Calculated properties

Within DFT (PBEsol), ordered AlP0.8Sb0.2 (I-4m2, No. 119) is found to have a lowest ω_opt(Γ) (< 0 if imaginary) of 63.27 1/cm.
NbNi4 (I4/m, No. 87) was studied in DFT (PBEsol), where its lowest ω_opt(Γ) (< 0 if imaginary) equals 184.6 1/cm.
MoPt (Pmma) (+0.5% uniaxial strain along [001]) was studied in MEAM (force field), where its lowest ω_opt(Γ) (< 0 if imaginary) equals 77.56 1/cm.
ordered Sr0.5Ca0.5S2 (P2/c, No. 13) was studied in DFT (PBEsol), where its lowest ω_opt(Γ) (< 0 if imaginary) equals 44.29 1/cm, its direction-averaged optical dielectric constant equals 6.165 and its long-wavelength index of refraction (isotropic average) equals 2.483.
Rb2OsCl4Br2 (I4/mmm, No. 139) was studied in SevenNet-l3i5 (machine-learned potential), where its lowest ω_opt(Γ) (< 0 if imaginary) equals 18.14 1/cm.
Within BEEF-vdW, CuAu-ordered copper indium disulfide (P-4m2, No. 115) is found to have a lowest ω_opt(Γ) (< 0 if imaginary) of 63.82 1/cm.
β-NaFeO2-type magnesium silicon nitride (uniaxial strain ∥ [100]: -2.4%) was studied in DFT (r2SCAN), where its lowest ω_opt(Γ) (< 0 if imaginary) equals 220.5 1/cm, its direction-averaged optical dielectric constant equals 4.078 and its long-wavelength index of refraction (isotropic average) equals 2.019.
Au2AgSn (P4/mmm, No. 123) was studied in MACE-MPA-0 (machine-learned potential), where its lowest ω_opt(Γ) (< 0 if imaginary) equals 50.38 1/cm.
LaAuSn (P63mc, No. 186) ((0001) in-plane biaxial strain of -1%) was studied in PET-OMat-S (machine-learned potential), where its lowest ω_opt(Γ) (< 0 if imaginary) equals 42.40 1/cm.
Within DFT (r2SCAN), NaSrCaInBr6 (R3, No. 146) is found to have a lowest ω_opt(Γ) (< 0 if imaginary) of 40.23 1/cm, a direction-averaged optical dielectric constant of 3.165, a long-wavelength index of refraction (isotropic average) of 1.779 and a refractive index difference ne − no of -0.018.
Within DFT (r2SCAN), Zr3TaC2N2 (R-3m, No. 166) is found to have a lowest ω_opt(Γ) (< 0 if imaginary) of 111.8 1/cm.
Within DFT (PBEsol), Ca2CdZnSe4 (Amm2, No. 38) is found to have a lowest ω_opt(Γ) (< 0 if imaginary) of 29.65 1/cm, a direction-averaged optical dielectric constant of 5.564 and a long-wavelength index of refraction (isotropic average) of 2.359.